{"formula": "Zn2Cd2S3Se", "sg": "P3m1, #156", "xc": "DFT-r2SCAN", "unit cell volume [Å³]": 185.3, "number of atoms in the cell": 8}
{"formula": "Ni3Pd3FeMn2", "sg": "R32, #155", "xc": "MACE-MPA-0 (machine-learned potential)", "remark": "not the ground state", "unit cell volume (hexagonal axes) [Å³]": 364.6, "number of atoms in the cell": 27}
{"formula": "ZrTi4N5", "sg": "I4/mmm", "xc": "DFT-r2SCAN", "unit cell volume [Å³]": 201.9, "number of atoms in the cell": 20, "volume per atom [Å³]": 10.10}
{"formula": "HgLaMg2P3", "sg": "P6_3/mmc, #194", "xc": "CAM-B3LYP", "unit cell volume [Å³]": 338.5, "number of atoms in the cell": 14}